- tetragonal MgZn₃S₄ (I4̄2m): r2SCAN highest linear electro-optical (Pockels) coefficient 1.57 pm/V, maximum electro-optic figure of merit n³r 17.3 pm/V, largest n³r divided by the dielectric constant along the field 2.18 pm/V